[r2SCAN meta-GGA] MnYC2 (P6_3/mmc): real part of the dielectric function at 633 nm = 5.4, Im(ε) at 633 nm = 7.2
[r2SCAN meta-GGA] Sc4GeTe2S (P2/m): real part of the dielectric function at 633 nm = 4.3, Im(ε) at 633 nm = 12
[r2SCAN meta-GGA] Mg2Ba3 (P-3m1): real part of the dielectric function at 633 nm = -0.29, Im(ε) at 633 nm = 8.7
[r2SCAN meta-GGA] Al2Cu3Pd (Fddd): real part of the dielectric function at 633 nm = -9.4, Im(ε) at 633 nm = 9.1
[r2SCAN meta-GGA] PdNb2Ta (Cmmm): real part of the dielectric function at 633 nm = -10, Im(ε) at 633 nm = 30
[r2SCAN meta-GGA] Zn3IrSr2Ge4 (P-4m2): real part of the dielectric function at 633 nm = -3.5, Im(ε) at 633 nm = 8.7
[r2SCAN meta-GGA] Pd2ZrAl (P63/mmc): real part of the dielectric function at 633 nm = 11, Im(ε) at 633 nm = 11
[r2SCAN meta-GGA] La2Pd6GaSi (Pmmn): real part of the dielectric function at 633 nm = -4.5, Im(ε) at 633 nm = 18
[r2SCAN meta-GGA] BiAl2Au8 (C2/m): real part of the dielectric function at 633 nm = -19, Im(ε) at 633 nm = 23
[r2SCAN+rVV10] Ta2Te3 (C2/m): real part of the dielectric function at 633 nm = 9.4, Im(ε) at 633 nm = 13
[r2SCAN meta-GGA] BaAg2Sn2 (I4/mmm): real part of the dielectric function at 633 nm = -10, Im(ε) at 633 nm = 11
[r2SCAN meta-GGA] Zn3Au4Ni (P4/mmm): real part of the dielectric function at 633 nm = -16, Im(ε) at 633 nm = 14